Computed values

Compound & Symmetry & System & Method & Remark & Result \\
\hline
BaPtGe & P213 & holes & HSE06 + spin-orbit coupling & - & Seebeck coefficient at 600 K and a carrier concentration of 1e+18 cm⁻³ 12 μV/K; Seebeck coefficient at 600 K and a carrier concentration of 1e+19 cm⁻³ 12 μV/K; Seebeck coefficient at 600 K and a carrier concentration of 1e+20 cm⁻³ 12 μV/K; Seebeck coefficient at 600 K and a carrier concentration of 1e+21 cm⁻³ 12 μV/K \\
stannite Ag₂CdGeSe₄ & - & mobile electrons & HSE06 + spin-orbit coupling & - & Seebeck coefficient at 600 K and a carrier concentration of 1e+18 cm⁻³ -302 μV/K; Seebeck coefficient at 600 K and a carrier concentration of 1e+19 cm⁻³ -132 μV/K; Seebeck coefficient at 600 K and a carrier concentration of 1e+20 cm⁻³ -44 μV/K \\
Al2 Ca1 Si2 & P3̄m1 & mobile electrons & r2SCAN + spin-orbit coupling & The undoped crystal's own electrons and holes change the coefficient by 10 μV/K or more up to 10²⁰ per cm³ at 300 K, up to 10²⁰ at 600 K and up to 10²¹ at 900 K, and the second set's often at heavier doping and lower temperature too. Those values hang on the overlap, and on giving electrons and holes the same relaxation time. r2SCAN can close a real gap. HSE06 gives these bands no gap & Seebeck coefficient at 600 K and a carrier concentration of 1e+18 cm⁻³ -35 μV/K; Seebeck coefficient at 600 K and a carrier concentration of 1e+19 cm⁻³ -36 μV/K; Seebeck coefficient at 600 K and a carrier concentration of 1e+20 cm⁻³ -44 μV/K; Seebeck coefficient at 600 K and a carrier concentration of 1e+21 cm⁻³ -52 μV/K \\
Rb2O2H2SeCl4 & Cmc21 & holes & r2SCAN + spin-orbit coupling & - & Seebeck coefficient at 600 K and a carrier concentration of 1e+18 cm⁻³ 709 μV/K; Seebeck coefficient at 600 K and a carrier concentration of 1e+19 cm⁻³ 511 μV/K; Seebeck coefficient at 600 K and a carrier concentration of 1e+20 cm⁻³ 315 μV/K; Seebeck coefficient at 600 K and a carrier concentration of 1e+21 cm⁻³ 130 μV/K \\
MgBeS2 & I-42d & holes & r2SCAN + spin-orbit coupling & - & Seebeck coefficient at 600 K and a carrier concentration of 1e+18 cm⁻³ 725 μV/K; Seebeck coefficient at 600 K and a carrier concentration of 1e+19 cm⁻³ 527 μV/K; Seebeck coefficient at 600 K and a carrier concentration of 1e+20 cm⁻³ 333 μV/K; Seebeck coefficient at 600 K and a carrier concentration of 1e+21 cm⁻³ 159 μV/K \\
MgZrO3 & R-3 & electrons & r2SCAN + spin-orbit coupling & - & Seebeck coefficient at 600 K and a carrier concentration of 1e+18 cm⁻³ -833 μV/K; Seebeck coefficient at 600 K and a carrier concentration of 1e+19 cm⁻³ -635 μV/K; Seebeck coefficient at 600 K and a carrier concentration of 1e+20 cm⁻³ -436 μV/K; Seebeck coefficient at 600 K and a carrier concentration of 1e+21 cm⁻³ -235 μV/K \\
delafossite CuGaO₂ & - & hole transport & HSE06 + spin-orbit coupling & - & Seebeck coefficient at 600 K and a carrier concentration of 1e+18 cm⁻³ 840 μV/K; Seebeck coefficient at 600 K and a carrier concentration of 1e+19 cm⁻³ 641 μV/K; Seebeck coefficient at 600 K and a carrier concentration of 1e+20 cm⁻³ 443 μV/K; Seebeck coefficient at 600 K and a carrier concentration of 1e+21 cm⁻³ 244 μV/K \\
Se2 Sr3 Te1 & P3̄m1 & mobile electrons & HSE06 + spin-orbit coupling & - & Seebeck coefficient at 600 K and a carrier concentration of 1e+18 cm⁻³ -574 μV/K; Seebeck coefficient at 600 K and a carrier concentration of 1e+19 cm⁻³ -376 μV/K; Seebeck coefficient at 600 K and a carrier concentration of 1e+20 cm⁻³ -188 μV/K; Seebeck coefficient at 600 K and a carrier concentration of 1e+21 cm⁻³ -57 μV/K \\
Cu1 In1 S2 & R3m & mobile electrons & r2SCAN + spin-orbit coupling & The undoped crystal's own electrons and holes change the coefficient by 10 μV/K or more up to 10²⁰ per cm³ at 300 K, up to 10²⁰ at 600 K and up to 10²⁰ at 900 K, and the second set's often at heavier doping and lower temperature too. Those values hang on the overlap, and on giving electrons and holes the same relaxation time. r2SCAN can close a real gap. HSE06 gives these bands a gap of 0.02 eV & Seebeck coefficient at 600 K and a carrier concentration of 1e+18 cm⁻³ -18 μV/K; Seebeck coefficient at 600 K and a carrier concentration of 1e+19 cm⁻³ -21 μV/K; Seebeck coefficient at 600 K and a carrier concentration of 1e+20 cm⁻³ -47 μV/K; Seebeck coefficient at 600 K and a carrier concentration of 1e+21 cm⁻³ -44 μV/K \\
layered perovskite Sr₂TiO₄ & - & mobile electrons & r2SCAN + spin-orbit coupling & - & Seebeck coefficient at 600 K and a carrier concentration of 1e+18 cm⁻³ -604 μV/K; Seebeck coefficient at 600 K and a carrier concentration of 1e+19 cm⁻³ -406 μV/K; Seebeck coefficient at 600 K and a carrier concentration of 1e+20 cm⁻³ -208 μV/K; Seebeck coefficient at 600 K and a carrier concentration of 1e+21 cm⁻³ -43 μV/K \\
ordered Ba₀.₂Ca₀.₈Te & C2/m & mobile electrons & r2SCAN + spin-orbit coupling & - & Seebeck coefficient at 600 K and a carrier concentration of 1e+18 cm⁻³ -579 μV/K; Seebeck coefficient at 600 K and a carrier concentration of 1e+19 cm⁻³ -381 μV/K; Seebeck coefficient at 600 K and a carrier concentration of 1e+20 cm⁻³ -193 μV/K; Seebeck coefficient at 600 K and a carrier concentration of 1e+21 cm⁻³ -53 μV/K \\
S3 Ta1 & P2₁/m & mobile electrons & HSE06 + spin-orbit coupling & - & Seebeck coefficient at 600 K and a carrier concentration of 1e+18 cm⁻³ -256 μV/K; Seebeck coefficient at 600 K and a carrier concentration of 1e+19 cm⁻³ -332 μV/K; Seebeck coefficient at 600 K and a carrier concentration of 1e+20 cm⁻³ -159 μV/K; Seebeck coefficient at 600 K and a carrier concentration of 1e+21 cm⁻³ -24 μV/K \\
Cu2HgGeSe2S2 & Fmm2 & electrons & r2SCAN + spin-orbit coupling & The undoped crystal's own electrons and holes change the coefficient by 10 μV/K or more up to 10¹⁸ per cm³ at 600 K and up to 10¹⁹ at 900 K, and the second set's often at heavier doping and lower temperature too. Those values hang on the gap, and on giving electrons and holes the same relaxation time. r2SCAN usually makes a gap too narrow. HSE06 gives these bands a gap of 0.81 eV & Seebeck coefficient at 600 K and a carrier concentration of 1e+18 cm⁻³ -137 μV/K; Seebeck coefficient at 600 K and a carrier concentration of 1e+19 cm⁻³ -135 μV/K; Seebeck coefficient at 600 K and a carrier concentration of 1e+20 cm⁻³ -94 μV/K \\
molybdomenite (PbSeO₃) & - & hole transport & r2SCAN + spin-orbit coupling & - & Seebeck coefficient at 600 K and a carrier concentration of 1e+18 cm⁻³ 687 μV/K; Seebeck coefficient at 600 K and a carrier concentration of 1e+19 cm⁻³ 488 μV/K; Seebeck coefficient at 600 K and a carrier concentration of 1e+20 cm⁻³ 292 μV/K; Seebeck coefficient at 600 K and a carrier concentration of 1e+21 cm⁻³ 113 μV/K \\
TiAl3-type NbGa₃ & - & mobile electrons & r2SCAN + spin-orbit coupling & The undoped crystal's own electrons and holes change the coefficient by 10 μV/K or more up to 10²¹ per cm³ at 300 K, up to 10²¹ at 600 K and up to 10²¹ at 900 K, and the second set's often at heavier doping and lower temperature too. Those values, of which some even have their sign reversed, hang on the overlap, and on giving electrons and holes the same relaxation time. HSE06 gives these bands no gap & Seebeck coefficient at 600 K and a carrier concentration of 1e+18 cm⁻³ 3 μV/K; Seebeck coefficient at 600 K and a carrier concentration of 1e+19 cm⁻³ 2 μV/K; Seebeck coefficient at 600 K and a carrier concentration of 1e+20 cm⁻³ 1 μV/K; Seebeck coefficient at 600 K and a carrier concentration of 1e+21 cm⁻³ -8 μV/K \\
ZrTiO4 & I41/a & holes & r2SCAN + spin-orbit coupling & - & Seebeck coefficient at 600 K and a carrier concentration of 1e+18 cm⁻³ 786 μV/K; Seebeck coefficient at 600 K and a carrier concentration of 1e+19 cm⁻³ 588 μV/K; Seebeck coefficient at 600 K and a carrier concentration of 1e+20 cm⁻³ 392 μV/K; Seebeck coefficient at 600 K and a carrier concentration of 1e+21 cm⁻³ 210 μV/K \\
Pb1 Sn1 Te2 & R3m & hole transport & r2SCAN + spin-orbit coupling & The undoped crystal's own electrons and holes change the coefficient by 10 μV/K or more up to 10¹⁹ per cm³ at 300 K, up to 10²⁰ at 600 K and up to 10²⁰ at 900 K, and the second set's often at heavier doping and lower temperature too. Those values, of which some even have their sign reversed, hang on the gap, and on giving electrons and holes the same relaxation time. r2SCAN usually makes a gap too narrow. HSE06 gives these bands a gap of 0.16 eV & Seebeck coefficient at 600 K and a carrier concentration of 1e+18 cm⁻³ -34 μV/K; Seebeck coefficient at 600 K and a carrier concentration of 1e+20 cm⁻³ 142 μV/K; Seebeck coefficient at 600 K and a carrier concentration of 1e+21 cm⁻³ 51 μV/K \\
Ba3 Ge1 O5 & I4/mcm & mobile electrons & r2SCAN + spin-orbit coupling & - & Seebeck coefficient at 600 K and a carrier concentration of 1e+18 cm⁻³ -550 μV/K; Seebeck coefficient at 600 K and a carrier concentration of 1e+19 cm⁻³ -358 μV/K; Seebeck coefficient at 600 K and a carrier concentration of 1e+20 cm⁻³ -208 μV/K; Seebeck coefficient at 600 K and a carrier concentration of 1e+21 cm⁻³ -119 μV/K \\
In1 O6 Rh1 Sr3 & R3̄c & hole transport & HSE06 + spin-orbit coupling & - & Seebeck coefficient at 600 K and a carrier concentration of 1e+18 cm⁻³ 783 μV/K; Seebeck coefficient at 600 K and a carrier concentration of 1e+19 cm⁻³ 584 μV/K; Seebeck coefficient at 600 K and a carrier concentration of 1e+20 cm⁻³ 386 μV/K; Seebeck coefficient at 600 K and a carrier concentration of 1e+21 cm⁻³ 185 μV/K \\
Al1 Ga1 Se4 Zn1 & I4̄ & hole transport & r2SCAN + spin-orbit coupling & - & Seebeck coefficient at 600 K and a carrier concentration of 1e+18 cm⁻³ 684 μV/K; Seebeck coefficient at 600 K and a carrier concentration of 1e+19 cm⁻³ 487 μV/K; Seebeck coefficient at 600 K and a carrier concentration of 1e+20 cm⁻³ 296 μV/K; Seebeck coefficient at 600 K and a carrier concentration of 1e+21 cm⁻³ 136 μV/K \\
Ag2 Ge1 Mg1 Se4 & I4̄ & mobile electrons & HSE06 + spin-orbit coupling & - & Seebeck coefficient at 600 K and a carrier concentration of 1e+18 cm⁻³ -349 μV/K; Seebeck coefficient at 600 K and a carrier concentration of 1e+19 cm⁻³ -167 μV/K; Seebeck coefficient at 600 K and a carrier concentration of 1e+20 cm⁻³ -61 μV/K \\
ScSbSe3 & R3m & holes & r2SCAN + spin-orbit coupling & The undoped crystal's own electrons and holes change the coefficient by 10 μV/K or more up to 10¹⁸ per cm³ at 900 K, and the second set's often at heavier doping and lower temperature too. Those values hang on the gap, and on giving electrons and holes the same relaxation time. r2SCAN usually makes a gap too narrow. HSE06 gives these bands a gap of 0.98 eV & Seebeck coefficient at 600 K and a carrier concentration of 1e+18 cm⁻³ 544 μV/K; Seebeck coefficient at 600 K and a carrier concentration of 1e+19 cm⁻³ 348 μV/K; Seebeck coefficient at 600 K and a carrier concentration of 1e+20 cm⁻³ 168 μV/K; Seebeck coefficient at 600 K and a carrier concentration of 1e+21 cm⁻³ 41 μV/K \\
B1 Nb1 O4 & I4₁/amd & hole transport & HSE06 + spin-orbit coupling & - & Seebeck coefficient at 600 K and a carrier concentration of 1e+18 cm⁻³ 712 μV/K; Seebeck coefficient at 600 K and a carrier concentration of 1e+19 cm⁻³ 514 μV/K; Seebeck coefficient at 600 K and a carrier concentration of 1e+20 cm⁻³ 317 μV/K; Seebeck coefficient at 600 K and a carrier concentration of 1e+21 cm⁻³ 137 μV/K \\
Au1 F5 Zn1 & P1̄ & mobile electrons & r2SCAN + spin-orbit coupling & - & Seebeck coefficient at 600 K and a carrier concentration of 1e+18 cm⁻³ -779 μV/K; Seebeck coefficient at 600 K and a carrier concentration of 1e+19 cm⁻³ -580 μV/K; Seebeck coefficient at 600 K and a carrier concentration of 1e+20 cm⁻³ -383 μV/K; Seebeck coefficient at 600 K and a carrier concentration of 1e+21 cm⁻³ -191 μV/K \\